| compound | symmetry | functional | bandgap calculated with spin–orbit coupling (SOC) [eV] |
|---|---|---|---|
| InSbTe$_{2}$ | R$\bar{3}$m, #166 | hybrid DFT (HSE06) | 0.00 |
| cesium potassium osmium bromide (CsK$_{2}$OsBr$_{8}$) | P2/m, #10 | r2SCAN+rVV10 | 0.00 |
| BiSb (bismuth antimonide) | R3m, #160 | r2SCAN+rVV10 | 0.00 |
| La2NTe | P4/nmm | hybrid DFT (HSE06) | 0.00 |